First-principles data

formula	space group	functional	remark	result
YLu<sub>2</sub>AlLa<sub>12</sub>O<sub>4</sub>	Pmm2, No. 25	PBEsol	-	cell volume (Z = 1) 515.5 Å³
cubic perovskite strontium metasilicate	-	r2SCAN	-	conventional cell volume 49.12 Å³; number of atoms in the cell 5
TaPtSi2	P4/mmm	PBEsol	-	cell volume V 57.77 Å³; number of formula units Z 1; volume per atom 14.44 Å³
Sc<sub>3</sub>Rh<sub>2</sub>Pt	P4/mmm, No. 123	LDA	doubtful: the k-mesh, or the interpolation on it, may be too coarse	volume of the conventional unit cell (6 atoms) 96.92 Å³
CdVPd<sub>2</sub>	P4/mmm, No. 123	PET-OMAD-S (machine-learned potential)	-	unit cell volume 60.38 Å³; number of atoms in the cell 4
Ga<sub>2</sub>GeO<sub>5</sub>	Cc, No. 9	r2SCAN+U+rVV10	-	unit cell volume 309.8 Å³; number of formula units Z 4; volume per atom 9.680 Å³
Na4PtIn3O8	C2/m	r2SCAN	-	unit cell volume (32 atoms) 392.3 Å³
Ca<sub>2</sub>La<sub>2</sub>In<sub>2</sub>N	I4/mmm, No. 139	HSE06	-	conventional cell volume (Z = 2) 422.0 Å³
Fe<sub>5</sub>(TeO<sub>3</sub>)<sub>6</sub>Cl<sub>2</sub>	P1, No. 1	r2SCAN+U+rVV10	-	unit cell volume (31 atoms) 432.8 Å³
ZrTiS<sub>4</sub>	Cmmm, No. 65	PBE	-	volume of the conventional unit cell 259.8 Å³; number of formula units Z 2; volume per atom 21.65 Å³
MnCuZn	I4mm, No. 107	PBE	-	unit cell volume (Z = 2) 79.32 Å³
RuFeIr<sub>4</sub>	Pmmm, No. 47	LDA	-	unit cell volume (6 atoms) 78.50 Å³
KAgIn<sub>2</sub>Se<sub>4</sub>	I-4, No. 82	SevenNet-l3i5 (machine-learned potential)	-	cell volume V 521.3 Å³; number of formula units Z 2
YNiGa	Pnma, No. 62	r2SCAN	-	cell volume (12 atoms) 213.7 Å³; volume per atom 17.81 Å³
manganese thiogallate	P-3m1, No. 164	rVV10	not the ground state	cell volume 148.8 Å³; number of formula units Z 1
rock-salt ScN	Fm-3m	HSE06	-	unit cell volume 90.48 Å³; number of formula units Z 4